Calculated properties

Crystal, Symmetry, Functional, Unit cell volume [Å³], Number of atoms in the cell
MgAuO2, "Cmmm, orthorhombic", MS0, 190.4, 16